r2SCAN+rVV10 run on Np3Rb4SbTe8 (R-3m) finished: mean atoms-in-molecules (AIM) basin volume for Rb = 30.0 Å³, mean atoms-in-molecules (AIM) basin volume for Np = 24.2 Å³, mean atoms-in-molecules (AIM) basin volume for Sb = 26.1 Å³, mean atoms-in-molecules (AIM) basin volume for Te = 49.5 Å³
r2SCAN run on In2Ag3Ca (Cmcm) finished: mean atoms-in-molecules (AIM) basin volume for Ca = 16.1 Å³, mean atoms-in-molecules (AIM) basin volume for Ag = 24.7 Å³, mean atoms-in-molecules (AIM) basin volume for In = 24.0 Å³
r2SCAN run on LiYRuH6 (F-43m) finished: mean atoms-in-molecules (AIM) basin volume for Li = 3.8 Å³, mean atoms-in-molecules (AIM) basin volume for Y = 13.9 Å³, mean atoms-in-molecules (AIM) basin volume for Ru = 17.3 Å³, mean atoms-in-molecules (AIM) basin volume for H = 7.5 Å³
r2SCAN run on TaAmEu2O6 (P2_1/c) finished: mean atoms-in-molecules (AIM) basin volume for Eu = 17.4 Å³, mean atoms-in-molecules (AIM) basin volume for Am = 18.1 Å³, mean atoms-in-molecules (AIM) basin volume for Ta = 9.1 Å³, mean atoms-in-molecules (AIM) basin volume for O = 13.8 Å³